Eu4Cl9 (#15)
functional: r²SCAN+rVV10
unit cell volume (Z = 4): 1345 Å³

orthorhombic perovskite SrPbO3
functional: optB86b-vdW
cell volume: 300.0 Å³
number of atoms in the cell: 20

HfNi2Cu3 (Cmmm)
functional: r2SCAN meta-GGA
unit-cell volume: 155.2 Å³
number of formula units Z: 2

tetragonal AgGaS2
functional: r²SCANh
unit cell volume: 343.7 Å³
number of atoms in the cell: 16